DFT results

crystal & space group & method & result \\
\hline
SnCsH$_3$ & No. 160 & r2SCAN+rVV10 & volume of the conventional unit cell (hexagonal axes, Z = 3) 323.9 Å³ \\
Mo$_3$Cr$_6$V$_3$Ge$_4$ & No. 1 & MACE-MPA-0 (machine-learned potential) & conventional cell volume (Z = 1) 212.6 Å³ \\
tetragonal WO$_3$ & No. 129 & r²SCAN & cell volume 111.5 Å³; number of atoms in the cell 8 \\
Hf$_4$CNS$_2$ & No. 162 & GGA-PBE & unit cell volume (24 atoms) 351.7 Å³ \\